Calculated properties

r2SCAN + SOC predicts that holes in SiO2 (P6322) has a peak thermoelectric power factor per relaxation time at 300 K of 20 ×10¹⁰ W/(m K² s).
r2SCAN+rVV10 gives orthorhombic CH6ClN2NaO2 (No. 31) a 1s orbital population per H atom (occupied states) of 0.4, a centroid of the occupied H 1s PDOS (E_VBM = 0) of -6.84 eV, a 3p orbital population per Cl atom (occupied states) of 5.7 and a centroid of the occupied Cl 3p PDOS (E_VBM = 0) of -0.88 eV.
r2SCAN shifted to the HSE06 gap predicts that triclinic CdGa2S3Se (No. 1) has a static refractive index n(0) of 2.37, an optical permittivity ε_opt of 5.61, a RI at 589 nm of 2.50, an optical anisotropy Δn in the long-wavelength limit of 0.026, a birefringence value (Δn) at λ = 589 nm of 0.029 and an Abbe's number of 14.
r2SCAN + SOC predicts that conduction electrons in triclinic Cu2SSe3SnZn (No. 1) (remark: The undoped crystal's own electrons and holes change the coefficient by 10 μV/K or more up to 10¹⁸ per cm³ at 600 K and up to 10¹⁹ at 900 K, and the second set's often at heavier doping and lower temperature too. Those values hang on the gap, and on giving electrons and holes the same relaxation time. r2SCAN usually makes a gap too narrow. HSE06 gives these bands a gap of 0.86 eV) has a thermopower at 600 K for a doping level of 1e+18 cm⁻³ of -135 μV K⁻¹, a thermopower at 600 K for a doping level of 1e+19 cm⁻³ of -126 μV K⁻¹ and a thermopower at 600 K for a doping level of 1e+20 cm⁻³ of -106 μV K⁻¹.
r²SCAN predicts that cubic Er4Ga12Ni (No. 229) has an imaginary part of the dielectric constant due to interband transitions at 0.5 eV of 132, an imaginary part of the dielectric constant due to interband transitions at 0.75 eV of 72, an imaginary part of the dielectric constant due to interband transitions at 1 eV of 60, an imaginary part of the dielectric constant due to interband transitions at 1.25 eV of 52, an imaginary part of the dielectric constant due to interband transitions at 1.5 eV of 38 and an imaginary part of the dielectric constant due to interband transitions at 2 eV of 33.
r2SCAN0 gives tetragonal ordered Ga0.2Al0.8P (No. 119) a theoretical Eg^dir of 3.271 eV.
r²SCAN gives monoclinic O3Sn2 (No. 14) (-0.75% biaxial strain in the (001) plane) a frequency of the lowest Γ-point optical mode (negative values denote imaginary frequencies) of 67.69 1/cm, an average high-frequency dielectric constant of 5.769 and a zero-frequency electronic refractive index (directional average) of 2.402.
r2SCAN+U predicts that tetragonal Ba2Cu2Nd2O11Ti2 (No. 123) has a Cu NQCC (absolute value) of 58.2 MHz, a highest Cu NQR frequency of 29.1 MHz, a titanium electric field gradient (Vzz) of -4.19 ×10²¹ V/m², an EFG asymmetry (Ti) of 0.00, a Ti NQCC (absolute value) of 25.0 MHz and a highest Ti NQR frequency of 5.37 MHz.
vdW-DF2 predicts that triclinic F3GaRb (No. 2) has a theoretical energy band gap of 4.47 eV.
r²SCAN gives glassy As40Se60 (remark: a learned potential made the glass) a theoretical tail-to-tail band gap of 1.39 eV.
HSE predicts that a carbon interstitial defect in glassy Hf18.18Si18.18N18.18O45.45 (mean over sites) (remark: this method missed its lab check in oxides; a learned potential made the glass; only 1 of 6 sites gave a value) has a vertical level position in the gap measured from EV, charge change +2 to +3 of -0.74 eV and a vertical transition level (+2 → +3), depth below the conduction band minimum of 5.38 eV.
r2SCAN+rVV10 predicts that triclinic C8H9NO9Zn (No. 2) has an average QTAIM charge of N of 0.35 e, an average QTAIM charge of H of 0.46 e, an average QTAIM charge of Zn of 1.47 e, an average QTAIM charge of C of 0.48 e and an average QTAIM charge of O of -1.09 e.
r2SCAN+U gives a random alloy of Fe0.25Ga1.75O3 (R-3c) an E_mix of 8.3 meV per atom, a solid-solution interaction parameter W of 0.191 eV per shared site, a mass density of 6.29 g cm⁻³ and a (V − V_Vegard)/V_Vegard of 0.2 %.
optPBE-vdW predicts that an antimony substitutional on phosphorus in tetragonal CaFeIrP2 (No. 119) (1 in 10) (remark: doubtful: it includes the strain energy of another functional's geometry) has a substitutional energy of 1.44 eV.
rVV10 gives IrMn (P4/mmm) (+2.4% shear strain between [110] and [001]) a magnetic moment per atom of 0.00 Bohr magnetons per atom.
HSE gives triclinic C12H34Cl2N4O2P2Pt (No. 2) a theoretical minimum direct band gap of 5.51 eV, a theoretical energy gap including spin-orbit interaction of 5.38 eV and a theoretical direct gap Eg,dir with spin-orbit coupling included of 5.41 eV.
evGW@r2SCAN predicts that monoclinic ordered Hf0.75Ti0.25O2 (No. 12) has a theoretical energy band gap of 5.32 eV.
Experiment gives In2Se3 (phase not stated) an electron mass of 0.24 m_e. r²SCAN predicts that monoclinic In2Se3 (No. 8) has a minimum directional electron effective mass of 0.21 m0, an electron effective mass in the heaviest direction of 11.43 m0, an energy separation to the next conduction band at the CBM of 0.18 eV, a smallest splitting between the lowest and next conduction bands near the conduction band minimum of 0.15 eV, an energy of the lowest opposite-spin conduction state above the conduction band minimum of 0.00 eV and an effective hole mass mh* along the direction of smallest mass of 0.62 m0.
HSE gives monoclinic N4O3S4 (No. 14) a theoretical minimum direct band gap of 2.77 eV.
r²SCAN predicts that the (001) orthorhombic Fe3N2 surface (No. 62) (11.0 Å film) has a N(E) within ~0.2 eV of EF of 0.507 states/eV per atom, an electron spin polarization in an energy window around EF of -38.84 % and a highest spin moment of any atom of 3.228 μB.
GGA-PBEsol gives rhombohedral CdPb7Te8 (No. 160) (remark: doubtful: the gap is so narrow that the bands may be inverted) an electron effective mass of 0.47 m0.
r2SCAN+rVV10 with HSE06 band edges predicts that a lithium substitutional on strontium in monoclinic P3ScSr3 (No. 14) (site 4e at 0.31 0.74 0.79) has a (3+/0) transition level above the valence band of 0.28 eV, a (3+/0) transition level below the conduction band of 2.06 eV, a (0/-) acceptor level above the valence band of 0.37 eV and a (0/-) acceptor level below the conduction band of 1.98 eV.
r2SCAN+rVV10 gives monoclinic Rb2S2SeSn2 (No. 12) a formation energy per atom of -0.90 eV atom⁻¹.
HSE gives Cs2Al2As2S (C2/m) (at 2 GPa) a frequency of the lowest Γ-point optical mode (negative values denote imaginary frequencies) of 53.17 1/cm.